Calculated properties

compound  space group  theory  cell volume (Z = 1) [Å³]
La36WMo5O72  P-1, no. 2  DFT (r2SCAN)  1825